DFT results

| compound | symmetry | method | conventional cell volume [Å³] | number of atoms in the cell | volume per atom [Å³] |
|---|---|---|---|---|---|
| Ti5Zn2Al | P4/mmm, tetragonal | r2SCAN | 129.3 | 8 | 16.16 |